Simulation summary

According to HSE12s+SOC, CaLiZrIn [F-43m] has a unit-cell volume (16 atoms) of 384.7 Å³. At the r2SCAN meta-GGA level, Ca2MgRh2Sn3 [Cm] shows a volume of the conventional unit cell of 353.9 Å³ and a number of formula units Z of 2. At the DFT (PBE) level, AuPt3 [Pm-3m] shows a unit cell volume of 64.55 Å³ and a number of formula units Z of 1. According to PET-OMat-S (machine-learned potential), Cs2CuCoF6 [Fm-3m] has a unit-cell volume (Z = 4) of 625.4 Å³. According to r2SCAN meta-GGA, Ti2GeSi3 [Pmmn] has a conventional cell volume (12 atoms) of 175.8 Å³ and a volume per atom of 14.65 Å³. According to r2SCAN meta-GGA, Ag3O [P-31m] has a volume of the conventional unit cell (8 atoms) of 121.9 Å³. According to PET-OMAD-S (machine-learned potential), Hf3MgN4 [Pm-3m] has a cell volume (8 atoms) of 88.92 Å³. According to PET-OMat-S (machine-learned potential), TaRuCN [Amm2] has a unit cell volume of 169.6 Å³ and a number of formula units Z of 4. At the r2SCAN meta-GGA level, delta-VN shows a volume of the unit cell of 71.36 Å³ and a number of atoms in the cell of 8. According to HSE06 hybrid DFT, CoMnSi2 [C2/m] has a volume of the conventional unit cell of 81.27 Å³ and a number of atoms in the cell of 8. According to SevenNet-0 (machine-learned potential), InAg3Zr4 [P4/mmm] has a volume of the unit cell (8 atoms) of 165.5 Å³ and a volume per atom of 20.69 Å³. At the DFT (PBEsol) level, SnMgO3 [Cmcm] shows a unit-cell volume (Z = 4) of 217.2 Å³. According to DFT (PBEsol), ZnAgTe2 [Aem2] has a volume of the unit cell (32 atoms) of 921.8 Å³. According to DFT-LDA, Si2GeSn [P3m1] has a volume of the conventional unit cell of 188.2 Å³ and a number of formula units Z of 2. At the r2SCAN+rVV10 level, TiAg3NaTe4 [P-43m] shows a unit cell volume (9 atoms) of 278.8 Å³ and a volume per atom of 30.98 Å³. According to DFT (PBEsol), Pb4Se3Te [R-3m] has a unit-cell volume (hexagonal axes) of 710.3 Å³, a number of formula units Z of 3 and a volume per atom of 29.60 Å³. At the r2SCAN+rVV10 level, NiTaRbAs2 [I-4m2] shows a unit cell volume of 228.7 Å³, a number of formula units Z of 2 and a volume per atom of 22.87 Å³. At the r2SCAN meta-GGA level, SnRb2Sb2 [Ibam] shows a volume of the conventional unit cell (20 atoms) of 877.4 Å³. At the r2SCAN+rVV10 level, Ba5H2O2I4 [Ama2] shows a cell volume V of 1615 Å³ and a number of formula units Z of 4. At the r2SCAN meta-GGA level, Mg2Pb4Se5Te [P-3m1] shows a volume of the unit cell of 329.3 Å³ and a number of atoms in the cell of 12. At the optB88-vdW+U level, TiHfN2O [I4mm] shows a unit cell volume (Z = 2) of 161.4 Å³. According to PBEsol+D3(BJ), Sn3GeS8 [P1] (remark: doubtful: it relaxed to a cell whose proportions differ from the given one's by over 8%) has a unit cell volume (12 atoms) of 283.0 Å³. According to r2SCAN meta-GGA, Co8Fe3Si5 [Pm-3m] has a conventional cell volume (Z = 1) of 173.4 Å³ and a volume per atom of 10.84 Å³. At the r2SCAN+rVV10 level, PtNa2H4 [I4/mmm] shows a unit cell volume of 174.2 Å³ and a number of formula units Z of 2.